DFT results

Crystal & Symmetry & Case & Theory & Electronic specific-heat coefficient γ [mJ/(mol K²)] \\
\hline
CoNi$_3$ & P-6m2 & biaxially strained by +1.5% in the (0001) plane & PBEsol+DMFT & 77.56 \\
HfNb$_2$Ga$_2$ & P4/mbm & (1 0 0) surface, 7.0 Å thick film & PBEsol+DMFT & 20.130 \\
Ba$_2$AuNiSb$_2$ & P-6m2 & - & PBEsol+DMFT & 35.892 \\
CoNi$_3$Cu$_4$ & R3m & - & PBEsol+DMFT & 71.136 \\
Ni$_3$In$_2$Se$_2$ & R-3m & - & PBEsol+DMFT & 10.535 \\
BaPd3O4 & Pm-3n & - & PBEsol+DMFT & 4.792 \\
Cu3Au-type VIr$_3$ & - & - & PBEsol+DMFT & 5.336 \\
titanium monoarsenide (TiAs) & P-6m2 & - & PBEsol+DMFT & 11.970 \\